Simulation summary

Compound, Space group, System, Theory, Remark, Energy of substitution [eV]
Sc5Si3, P63/mcm, "Sb substituting for Sc (15-fold site), 1 in 20", PET-OMAD-S (machine-learned potential), -, 1.3
Ta3W3Mo, R3m, "Re substituting for Mo, 1 in 4", MACE-MPA-0 (machine-learned potential), -, -0.4
sodium cadmium germanide (Na₆CdGe₂), No. 12, "substitutional antimony impurity at the cadmium site, 1 in every 4 substituted", PBEsol, -, 0.1
L12 Pd₃Ti, No. 221, "substitutional tantalum impurity at the titanium site, 1 in every 8 substituted", optB88-vdW, doubtful: it includes the strain energy of another functional's geometry, 1.0
ordered GaAs₀.₈Sb₀.₂, No. 8, "substitutional aluminum impurity at the gallium site (site 2 of 5), 1 in every 15 substituted", PET-MAD-S 1.6+D3(BJ) (machine-learned potential), -, -0.3
MoTi₂C₂Si, No. 156, "substitutional gallium impurity at the silicon site (6-fold site), 1 in every 8 substituted", HSE06, "doubtful: the cells may differ in a second way, such as a distortion that only some of them made, so their differences needn't come from the stated change", -0.1
D019 SnMn₃, -, "substitutional zinc impurity at the tin site, 1 in every 6 substituted", HSE06, doubtful: it includes the strain energy of another functional's geometry, 0.3
orthorhombic ruthenium diboride, -, "substitutional niobium impurity at the ruthenium site, 1 in every 8 substituted", HSE06, -, -0.1
NiAs-type aluminum monophosphide, -, "substitutional selenium impurity at the phosphorus site, 1 in every 18 substituted", PBEsol+D3(BJ), doubtful: it includes the strain energy of another functional's geometry, -0.8
titanium vanadium oxide (TiV₃O₈), No. 1, "substitutional tantalum impurity at the vanadium site (site 1 of 3), 1 in every 9 substituted", r²SCAN-L, doubtful: it includes the strain energy of another functional's geometry, -1.7
tetragonal indium(II) telluride, No. 140, "substitutional lutetium impurity at the indium site (10-fold site), 1 in every 16 substituted", SCAN+rVV10, doubtful: the cell's symmetry or starting geometry may have kept it from a lower structure, -1.1
smirnite (Bi₂TeO₅), -, "substitutional zirconium impurity at the bismuth site (3-fold site), 1 in every 8 substituted", HSE06+D3(BJ), doubtful: it includes the strain energy of another functional's geometry, -4.9
delafossite AgInO2, R-3m, "Pd substituting for In, 1 in 7", r2SCAN, -, 3.9
Ni₃Sn intermetallic, No. 194, "substitutional cobalt impurity at the tin site, 1 in every 6 substituted", r2SCAN, -, 1.3
Mg2HfSnO6, R3, "Lu substituting for Hf, 1 in 4", PBEsol, -, 2.9
lanthanum iridium palladium arsenide (LaIrPdAs₂), No. 129, "substitutional lead impurity at the arsenic site (5-fold site), 1 in every 16 substituted", r2SCAN, -, 1.2
CuAg₂SiS₄, No. 82, "substitutional cobalt impurity at the copper site, 1 in every 4 substituted", PBEsol, -, 0.0
rubidium cobalt nickel sulfide (Rb₂Co₂NiS₄), No. 69, "substitutional palladium impurity at the nickel site, 1 in every 4 substituted", r²SCAN+rVV10, doubtful: it includes the strain energy of another functional's geometry, 0.2
indium gallium aluminum arsenide (In₂Ga₂Al₃As₇), No. 8, "substitutional antimony impurity at the arsenic site (site 3 of 4), 1 in every 14 substituted", SCAN, doubtful: it includes the strain energy of another functional's geometry, 0.8
ordered Mg₂.₅Zn₀.₅Ga, No. 194, "substitutional indium impurity at the zinc site, 1 in every 6 substituted", N12, doubtful: it includes the strain energy of another functional's geometry, 0.5
hafnium nickel arsenide (HfNi₂As₂), No. 164, "substitutional copper impurity at the nickel site, 1 in every 12 substituted", PBEsol, -, 0.5
gamma′-AlPt₃, -, "substitutional gallium impurity at the aluminum site, 1 in every 8 substituted", PBEsol, -, 1.0
YK₂SbSe₄, No. 10, "substitutional phosphorus impurity at the selenium site (next to 1 Sb and 2 Y), 1 in every 16 substituted", LAK, doubtful: it includes the strain energy of another functional's geometry, 2.2
ScHf₂Zr₄Ti intermetallic, No. 123, "substitutional magnesium impurity at the titanium site, 1 in every 4 substituted", MACE-MPA-0 (machine-learned potential), -, -0.2
scandium indium gallium nitride (ScInGaN₃), No. 156, "substitutional cadmium impurity at the scandium site (site 2 of 2), 1 in every 6 substituted", r2SCAN, -, 6.1
SrCoGa5, P4/mmm, "Hf substituting for Sr, 1 in 4", SOGGA11, doubtful: it includes the strain energy of another functional's geometry, -1.0
neptunium dihydride (NpH₂), No. 225, "substitutional hafnium impurity at the neptunium site, 1 in every 16 substituted", LDA, not the ground state, -2.2
chalcopyrite zinc silicon diarsenide, No. 122, "substitutional iridium impurity at the silicon site, 1 in every 8 substituted", BEEF-vdW, doubtful: it includes the strain energy of another functional's geometry, 1.4
titanium tantalum carbide (TiTa₅C₃), No. 146, "substitutional molybdenum impurity at the tantalum site (site 2 of 3), 1 in every 20 substituted", WC, doubtful: it includes the strain energy of another functional's geometry, 0.6
ZrGe₂N₄, No. 160, "substitutional indium impurity at the germanium site (3-fold site), 1 in every 8 substituted", r2SCAN, -, 1.1
ordered Cd₀.₂₅Zn₀.₇₅O, No. 31, "substitutional silver impurity at the cadmium site, 1 in every 4 substituted", HSE06, -, 3.3
cadmium aluminum tin oxide (CdAl₂SnO₆), No. 164, "substitutional silver impurity at the cadmium site, 1 in every 4 substituted", PET-OMat-S (machine-learned potential), doubtful: it relaxed to a cell whose proportions differ from the given one's by over 8%, 2.4